Computed values

monoclinic KV5S8 in Cm, at 300 K | r²SCAN | median mean free path of heat carriers: 30 nm | median heat-carrier speed: 3.0 km s⁻¹ | median relaxation time τ of the heat carriers: 9.0 ps
M-terbium tantalate, at 600 K | r²SCAN | median mean free path of heat carriers: 8.5 nm | median heat-carrier speed: 2.7 km s⁻¹ | median relaxation time τ of the heat carriers: 3.0 ps
Y(CN2)F in P21/m, at 600 K | r²SCAN | median mean free path of heat carriers: 10 nm | median heat-carrier speed: 3.3 km s⁻¹ | median relaxation time τ of the heat carriers: 2.8 ps
spinel CdSc2Se4, at 600 K | r²SCAN+rVV10 | median mean free path of heat carriers: 42 nm | median heat-carrier speed: 2.1 km s⁻¹ | median relaxation time τ of the heat carriers: 16 ps
orthorhombic BiMg2IrO8 in Cmmm, at 300 K | r²SCAN | median mean free path of heat carriers: 60 nm | median heat-carrier speed: 3.0 km s⁻¹ | median relaxation time τ of the heat carriers: 17 ps
huntite-type neodymium gallium borate, at 300 K | r²SCAN | median mean free path of heat carriers: 13 nm | median heat-carrier speed: 2.8 km s⁻¹ | median relaxation time τ of the heat carriers: 4.3 ps
triclinic AuSeO3 in P-1, at 300 K | r²SCAN+rVV10 | median mean free path of heat carriers: 12 nm | median heat-carrier speed: 1.7 km s⁻¹ | median relaxation time τ of the heat carriers: 7.8 ps
tetragonal BaAl4Sb2O12 in I4/m, at 300 K | r²SCAN | median mean free path of heat carriers: 57 nm | median heat-carrier speed: 3.1 km s⁻¹ | median relaxation time τ of the heat carriers: 21 ps